DFT results

tetragonal AgPdPtF$_{6}$ (space group P4$_{2}$nm, tetragonal) by r2SCAN -> net moment 0.11 μB/atom
hexagonal SrAu$_{2}$Sn (space group P6$_{3}$/mmc, hexagonal) by r2SCAN -> colour CIELAB (L*) 80, colour CIELAB (a*) 5, colour CIELAB (b*) 14, colour CIELAB (C*) 15
tetragonal Pd$_{9}$AuZn$_{2}$ (space group P4/mmm, tetragonal) by r2SCAN (remark: metallic, and in good metals electrons carry most of the heat) -> bulk over shear modulus 4.06, longitudinal sound speed 4.38 km/s, transverse sound speed 1.89 km/s, mean sound speed 2.13 km/s, Debye temperature 258 K, minimum lattice thermal conductivity 0.75 W/(m K)
tetragonal Pb$_{2}$RuTaO$_{6}$ (space group P4/mmm, tetragonal), biaxial ε$_{∥}$ = +2%, (110) plane by r2SCAN -> net moment 0.10 μB/atom
tetragonal HoAgTe$_{2}$ (space group P-42$_{1}$m, tetragonal), hole-type charge carriers by HSE06 -> Seebeck coefficient at 300 K (doping 1e+18 per cm³) 373 μV/K, Seebeck coefficient at 300 K (doping 1e+19 per cm³) 186 μV/K, Seebeck coefficient at 300 K (doping 1e+20 per cm³) 71 μV/K, Seebeck coefficient at 300 K (doping 1e+21 per cm³) 41 μV/K
Bi(01-12)/AlSb(110) by r2SCAN+rVV10 with HSE06 band edges (remark: this method failed a lab check: a barrier's change between two metals on one substrate) -> electron barrier 1.11 eV, hole barrier 0.448 eV
rhombohedral Ca$_{2}$RhB (space group R3m, rhombohedral) by r2SCAN+rVV10 -> width of hyperbolic range 0.17 eV, mean interband ε2 from 800 to 2500 nm 14
Ru2TeS3 (space group R3) by r2SCAN+rVV10 -> energy of formation -0.56 eV/atom
amorphous Sb32Ge5Se63 by r2SCAN+rVV10 (remark: a learned potential made the glass) -> harmonic heat capacity (100 K) 0.203 J/(g K), harmonic heat capacity (150 K) 0.234 J/(g K), harmonic heat capacity (200 K) 0.248 J/(g K), harmonic heat capacity (250 K) 0.256 J/(g K), harmonic heat capacity (300 K) 0.260 J/(g K), harmonic heat capacity (400 K) 0.264 J/(g K)
tetragonal PdNi$_{2}$Al (space group P4/mmm, tetragonal), at 2.5 GPa by HSE12 (remark: doubtful: the cell isn't fully relaxed) -> density of states within about 0.2 eV of the Fermi level 0.232 states/eV per atom, spin polarisation near the Fermi level -30.37 %, largest spin moment on one atom 0.559 μB
tetragonal NiIr$_{4}$Ga$_{5}$ (space group P4/mmm, tetragonal) by r2SCAN -> field gradient Vzz (Ni) -2.55 ×10²¹ V/m², field gradient's asymmetry (Ni) 0.00, quadrupole coupling size (Ni) 10.0 MHz, highest NQR line (Ni) 5.00 MHz
Ca2Au2InAl3 (space group Cm) by r2SCAN -> mean interband ε2 from 800 to 2500 nm 23
tetragonal TaNbCrMn (space group P4mm, tetragonal) by r2SCAN -> mean interband ε2 from 800 to 2500 nm 24
Ba3SiO5 (space group I4/mcm) by HSE06 -> computed band gap 4.97 eV
orthorhombic RhZn$_{6}$ (space group Cmmm, orthorhombic) by r2SCAN -> mean Bader charge (Rh) -0.84 e, mean Bader charge (Zn) 0.14 e
monoclinic AlPSe (space group C2/m, monoclinic) by r2SCAN+rVV10 -> bulk modulus 23 GPa